DFT results

Tl2Ba4O6(CO3) in Cm by DFT-r2SCAN => closest C–O contact distance 1.29 Å, closest Tl–O contact distance 2.08 Å, closest Ba–O contact distance 2.67 Å
triclinic CePt5Sb in P-1, #2 by DFT-r2SCAN => closest Pt–Sb contact distance 2.53 Å, minimum Pt–Pt interatomic distance 2.71 Å, closest Ce–Pt contact distance 3.07 Å
orthorhombic Ba2AgO3 in Immm, #71 by DFT-r2SCAN => closest Ag–O contact distance 2.13 Å, closest Ba–O contact distance 2.64 Å
rhombohedral YPt3Al9 in R32, #155 by DFT-r2SCAN => closest Pt–Al contact distance 2.41 Å, closest Y–Al contact distance 3.09 Å
tetragonal Ce2Mg17Ru4 in I-42m, #121 by DFT-r2SCAN => closest Ce–Ru contact distance 2.27 Å, closest Mg–Ru contact distance 2.77 Å, minimum Mg–Mg interatomic distance 2.90 Å
monoclinic TaOI2 in C2/m, #12 by r2SCAN+rVV10 => closest Ta–O contact distance 1.93 Å, closest Ta–I contact distance 2.77 Å
orthorhombic Zr3InN in Cmcm, #63 by DFT-r2SCAN => closest Zr–N contact distance 2.25 Å, closest Zr–In contact distance 3.02 Å
K3CeCu2Cl9 in C2/m by r2SCAN+rVV10 => closest Cu–Cl contact distance 2.37 Å, closest Ce–Cl contact distance 2.67 Å, closest K–Cl contact distance 3.18 Å